trigonal molybdenum tin silicide (MoSnSi) [P3_212, no. 153] / r²SCAN+D3(BJ) (remark: doubtful: the gap is so narrow that the bands may be inverted) / hole mass (harmonic mean over directions) 0.629 m_e